When Pt3Au (space group P-6m2) is calculated with r2SCAN+rVV10, the unit cell volume (Z = 1) is 63.04 Å³ and the volume per atom is 15.76 Å³.
When AgGaP2Se5S (space group P1) is calculated with r2SCAN+D3(BJ)-ATM+SOC, the unit cell volume is 233.7 Å³ and the number of atoms in the cell is 10.
We ran PBEsol on BaCoZn3 (space group Pm-3m, cubic) and found that its unit cell volume is 102.7 Å³ and its number of formula units Z is 1.
We ran rVV10 on LaW2Si2C (space group P4/mmm, tetragonal) and found that its unit cell volume is 100.5 Å³, its number of formula units Z is 1 and its volume per atom is 16.75 Å³.
We ran r2SCAN on Mg3MnNi4 (space group Im-3m, cubic) and found that its unit cell volume is 212.3 Å³, its number of formula units Z is 2 and its volume per atom is 13.27 Å³.
We ran optB88-vdW on NiB2 (space group P63/mmc, hexagonal) and found that its unit cell volume is 49.32 Å³, its number of atoms in the cell is 6 and its volume per atom is 8.220 Å³.
When Na3CePu2Se6 (space group C2/m, monoclinic) is calculated with r2SCAN+rVV10, the unit cell volume is 641.3 Å³ and the number of formula units Z is 2.
When Y4Si2N (space group I4/mmm, tetragonal) is calculated with r2SCAN, the unit cell volume (14 atoms) is 316.8 Å³.
When 2H-MoSSe is calculated with rev-vdW-DF2, the unit cell volume is 112.1 Å³ and the number of formula units Z is 2.
When Y4RuBi (space group C2/c, monoclinic) is calculated with r2SCAN, the unit cell volume (Z = 4) is 688.6 Å³ and the volume per atom is 28.69 Å³.
We ran r2SCAN on Ti4TaRh3 (space group P4/mmm, tetragonal) and found that its unit cell volume is 123.0 Å³, its number of atoms in the cell is 8 and its volume per atom is 15.37 Å³.
We ran PET-MAD-S 1.6 (machine-learned potential) on LaCoPoO6 (space group P312) and found that its unit cell volume is 122.5 Å³ and its number of atoms in the cell is 9.
When Ta2Nb3C2N3 (space group Amm2, orthorhombic) is calculated with MACE-MPA-0 (machine-learned potential), the unit cell volume (20 atoms) is 224.8 Å³.
We ran PBEsol on CoVSe3 (space group P21/m, monoclinic) and found that its unit cell volume (10 atoms) is 166.6 Å³.
When TlBi (space group P21/m, monoclinic) is calculated with r2SCAN, the unit cell volume (Z = 4) is 260.7 Å³ and the volume per atom is 32.59 Å³.
When YMn2Ga4 (space group I4/mmm, tetragonal) is calculated with r2SCAN, the unit cell volume is 233.5 Å³ and the number of formula units Z is 2.
When AuZn5 (space group P-62m, hexagonal) is calculated with r2SCAN, the unit cell volume (6 atoms) is 87.05 Å³.
When CaBiO2I (space group I4mm) is calculated with MACE-MPA-0 (machine-learned potential), the unit cell volume is 221.8 Å³ and the number of formula units Z is 2.
When tetragonal Rh2MnSb is calculated with r2SCAN, the unit cell volume (Z = 2) is 122.3 Å³ and the volume per atom is 15.29 Å³.
When KBe2F5 (space group C2, monoclinic) is calculated with PBEsol, the unit cell volume is 213.9 Å³, the number of atoms in the cell is 16 and the volume per atom is 13.37 Å³.
We ran MACE-MPA-0 (machine-learned potential) on ScHfAg (space group Pnma, orthorhombic) and found that its unit cell volume (12 atoms) is 252.7 Å³ and its volume per atom is 21.06 Å³.
When YMg4Rh (space group Pmma, orthorhombic) is calculated with r2SCAN+rVV10, the unit cell volume is 262.1 Å³ and the number of atoms in the cell is 12.
When MgHg6Te7 (space group R3m, rhombohedral) is calculated with PET-OMAD-S (machine-learned potential), the unit cell volume (hexagonal axes, 42 atoms) is 1447 Å³ and the volume per atom is 34.45 Å³.
We ran r2SCAN on BaPd2PtIn4 (space group R-3m, rhombohedral) and found that its unit cell volume (hexagonal axes) is 564.2 Å³, its number of formula units Z is 3 and its volume per atom is 23.51 Å³.